crystal, symmetry, method, temperature above which the structure is dynamically stable by SCPH with a machine-learning potential corrected to r2SCAN [K], "σ^A (300 K, SCPH, r2SCAN-corrected MLIP, no zero-point motion)", "static-limit frequency of the lowest-lying mode that doubles the unit cell, from SCPH at 300 K with a machine-learned potential corrected to the r2SCAN level [cm^-1]", static-limit frequency of the softest q = 0 optical phonon at 300 K from SCPH with a machine-learned force field corrected to r²SCAN [cm^-1], "static frequency of the lowest zone-center optical phonon, if polar, at 300 K (SCPH, r2SCAN-corrected potential) [cm^-1]", "static ω_min in the supercell (SCPH, r2SCAN-corrected ML potential, T = 300 K) [cm^-1]"
AgZn2GaSe4, I-42m, "self-consistent phonons (a learned potential corrected by r²SCAN, on DFT's structure as the potential relaxed it when warm)", 0.0, 0.26, 38, 44, 44, 30